Computed values

Crystal & Symmetry & Method & Remark & Cell volume V [Å³] & Number of formula units Z \\
\hline
C26H26S2 & P-1, no. 2 & SevenNet-0+D3(BJ) (machine-learned potential) & doubtful: it relaxed to a cell whose proportions differ from the given one's by over 8% & 477.8 & 1 \\